DFT results

TiVMoSe5 (space group No. 2) was studied in r2SCAN+rVV10, where its cell volume (Z = 4) equals 648.6 Å³.

SbF3 (space group Ama2) was studied in hybrid DFT (HSE06), where its cell volume equals 286.4 Å³ and its number of atoms in the cell equals 16.

Within DFT (LDA), In2GaAs3 (space group No. 156) is found to have a cell volume of 154.1 Å³, a number of formula units Z of 1 and a volume per atom of 25.69 Å³.

Al2NP (space group No. 156) was studied in PET-OMat-S (machine-learned potential), where its cell volume (4 atoms) equals 60.98 Å³.

TiVF6 (space group No. 149) was studied in hybrid DFT (HSE06), where its cell volume (8 atoms) equals 101.3 Å³.

Within DFT (r2SCAN), K3Al2GaSb3H3 (space group No. 8) is found to have a cell volume of 623.4 Å³ and a number of formula units Z of 2.

KB12N12(N3) (space group No. 1) was studied in r2SCAN+rVV10, where its cell volume equals 303.0 Å³, its number of atoms in the cell equals 28 and its volume per atom equals 10.82 Å³.

GeSc2Te4 (space group No. 160) was studied in rVV10, where its cell volume (hexagonal axes, 21 atoms) equals 641.3 Å³.

Within DFT (r2SCAN), HfMoFe4 (space group No. 216) is found to have a cell volume (Z = 4) of 331.0 Å³.

Within rigid-ion Morse (force field), BaCaTi2O6 (space group No. 123) is found to have a cell volume of 121.1 Å³ and a number of formula units Z of 1.

Within MACE-MPA-0 (machine-learned potential), NaFeO2 (space group C2/m) is found to have a cell volume of 90.22 Å³ and a number of atoms in the cell of 8.

Ni6AgAuZn4 (space group No. 139) was studied in DFT (PBEsol), where its cell volume equals 291.5 Å³, its number of formula units Z equals 2 and its volume per atom equals 12.15 Å³.